Q: What does WC give for rubidium hexafluorotantalate (space group Fm-3m)?
A: The volume of the conventional unit cell (Z = 4) is 821.0 Å³.

Q: What does SevenNet-0 (machine-learned potential) give for NiFe (space group I41/amd)?
A: The unit cell volume is 90.52 Å³, the number of formula units Z is 4 and the volume per atom is 11.32 Å³.

Q: What does PBEsol give for TiPtAl2 (space group P4/mmm)?
A: The conventional cell volume is 59.40 Å³, the number of atoms in the cell is 4 and the volume per atom is 14.85 Å³.

Q: What does optB88-vdW give for TaNb (space group R-3m)?
A: The volume of the conventional unit cell (hexagonal axes) is 338.6 Å³ and the number of formula units Z is 9.

Task: estimate the r²SCAN+D3(BJ)-ATM result for MgSc2In (space group C2/m).
Answer: cell volume V 176.7 Å³, number of formula units Z 2 and volume per atom 22.09 Å³

Q: What does r²SCAN give for sodium triborate (space group P21)?
A: The cell volume V is 177.1 Å³ and the number of atoms in the cell is 18.

Q: What does HSE06 give for Ca3AsClBr2 (space group P4/mmm)?
A: The cell volume is 204.2 Å³ and the number of formula units Z is 1.

Q: What does PET-OMAD-S+D3(BJ) (machine-learned potential) give for Cu2O (space group Pn-3m)?
A: The volume of the unit cell (Z = 2) is 73.35 Å³.

Task: estimate the PBEsol result for lithium hexafluorostannate (space group P312).
Answer: volume of the unit cell (9 atoms) 102.9 Å³ and volume per atom 11.43 Å³

Task: estimate the LAK result for TaZrN2 (space group P-6m2).
Answer: unit cell volume 46.25 Å³ and number of atoms in the cell 4

Q: What does r²SCAN+rVV10 give for AlVSeS3 (space group C2/m)?
A: The unit cell volume is 517.0 Å³ and the number of atoms in the cell is 24.

Q: What does r²SCAN give for MgPdInSn (space group P3m1)?
A: The cell volume V is 91.77 Å³ and the number of atoms in the cell is 4.